First-principles data

Ba0.5Sr0.5Zr0.25Ge0.75O3/sodium tantalate heterojunction on a (001) Ba0.5Sr0.5Zr0.25Ge0.75O3 substrate by a dielectric-dependent hybrid + SOC (remark: this method failed a lab check: barrier for electrons) => CBM of the second layer relative to the first layer -0.271 eV
V8Cr (I4/mmm, tetragonal), with the lattice vectors of Ti8Cr by DFT (r2SCAN) => mean nearest-neighbor separation 2.721 Å, average of the 14 shortest interatomic distances from the V site 2.975 Å